At the r2SCAN level, ordered PbSe₀.₅S₀.₅ (P4̄m2) shows a calculated density of 5.746 g/cm^3, a ⟨dNN⟩ of 2.886 Å, a lattice parameter a of 4.772 Å, a lattice parameter c of 6.668 Å and an average Pb-site bond length (4 nearest neighbors) of 2.912 Å. At the optB86b-vdW level, chalcopyrite MgSiAs₂ shows an onset energy of strong light absorption (abs. coeff. 10/μm) of 2.136 eV, a reflectance at 589 nm of 40.42 %, an index of refraction n for 589 nm light of 4.458, an extinction coefficient k at 589 nm of 0.371, an index of refraction n for 193 nm light of 1.259 and an extinction coefficient k at 193 nm of 2.530. According to r2SCAN, Sc on the Ta site (ScTa) in a-O-Ta (28.6 at.% Ta, balance O) (mean over sites) (remark: the same calculation in HSE06 failed its lab check; a learned potential made the glass) has a (0/−) defect level above the top of the valence band of 1.26 eV, a (−/2−) defect level above the top of the valence band of 0.63 eV and a (0/2−) defect level above the top of the valence band of 0.94 eV. According to r2SCAN, ZrTiAuN (Cmcm) has a Zr-4d N(EF) per eV per Zr atom of 0.50, a Ti-3d N(EF) per eV per Ti atom of 0.44, an Au-5d N(EF) per eV per Au atom of 0.046 and a N-2p N(EF) per eV per N atom of 0.040.